{"formula": "Sc4TiVPd6", "sg": "C2/m", "xc": "GGA-PBEsol", "unit cell volume (24 atoms) [Å³]": 398.8}